Computed values

Zn2PN3 (space group Imm2, No. 44) / DFT-r2SCAN / conventional cell volume 124.9 Å³ / number of atoms in the cell 12
Ag3Pt5 (space group Amm2) / DFT-PBEsol / conventional cell volume 249.1 Å³ / number of atoms in the cell 16
Xe (space group Fm-3m, No. 225) / rVV10 / conventional cell volume 216.5 Å³ / number of atoms in the cell 4 / volume per atom 54.13 Å³
K2Na2Gd4Nb2O13 (space group C2/c, No. 15) / DFT-r2SCAN / conventional cell volume (Z = 4) 1351 Å³
3R-NbS2 (space group R3m, No. 160) / r2SCAN+D3(BJ)-ATM / conventional cell volume (hexagonal axes, 9 atoms) 177.3 Å³
YMn3Ni2 (space group Cmmm, No. 65) / DFT-r2SCAN / conventional cell volume 187.9 Å³ / number of atoms in the cell 12
La2NiTiO6 (space group Fm-3m, No. 225) / SevenNet-l3i5 (machine-learned potential) / conventional cell volume (40 atoms) 486.6 Å³
MgO (space group P4_2/mnm, No. 136) / DFT (LDA) / conventional cell volume 96.18 Å³ / number of atoms in the cell 8
Sn8PbGe (space group P4/m) / DFT-r2SCAN / conventional cell volume 270.3 Å³ / number of formula units Z 1
BiSbSeTe2 (space group R3m) / PET-MAD-S 1.6+D3(BJ) (machine-learned potential) / conventional cell volume (hexagonal axes) 476.1 Å³ / number of formula units Z 3
MnS2 (space group Fd-3m, No. 227) / rev-vdW-DF2 / conventional cell volume 837.5 Å³ / number of atoms in the cell 48
BaMg2Se2S (space group Imm2, No. 44) / DFT-r2SCAN / conventional cell volume 303.7 Å³ / number of formula units Z 2 / volume per atom 25.31 Å³
LaPt3 (space group Pm-3m, No. 221) / r2SCAN+rVV10 / conventional cell volume (4 atoms) 73.72 Å³
KLaHf2Se6 (space group P4/mmm, No. 123) / DFT-r2SCAN / conventional cell volume (Z = 1) 278.0 Å³
Pb2CdSnSe4 (space group R-3m, No. 166) / SevenNet-l3i5 (machine-learned potential) / conventional cell volume (hexagonal axes, 24 atoms) 666.5 Å³
Na2CuRhF8 (space group P-1) / DFT-r2SCAN / conventional cell volume 158.5 Å³ / number of formula units Z 1
Hf2Ga3C4 (space group P63/mmc) / DFT-r2SCAN / conventional cell volume 219.6 Å³ / number of atoms in the cell 18
Zr2TiAu4 (space group I4mm, No. 107) / DFT-r2SCAN / conventional cell volume 260.7 Å³ / number of formula units Z 2
Ca2BiTaO6 (space group Pmm2, No. 25) / rev-vdW-DF2 / conventional cell volume (10 atoms) 164.8 Å³
Tc5Co (space group Cmmm, No. 65) / DFT-r2SCAN / conventional cell volume (Z = 2) 163.7 Å³ / volume per atom 13.64 Å³
Sr2IrGa (space group R3m, No. 160) / r2SCAN+rVV10 / conventional cell volume (hexagonal axes) 388.9 Å³ / number of atoms in the cell 12
TiVSi4 (space group Pm) / PET-OMat-S (machine-learned potential) / conventional cell volume (Z = 1) 82.41 Å³ / volume per atom 13.73 Å³
Y12ScIn3 (space group P4/mmm, No. 123) / DFT-r2SCAN / conventional cell volume (Z = 1) 473.9 Å³ / volume per atom 29.62 Å³
GdNi9Pb2 (space group P4/mbm) / PBE+U / conventional cell volume 341.5 Å³ / number of atoms in the cell 24 / volume per atom 14.23 Å³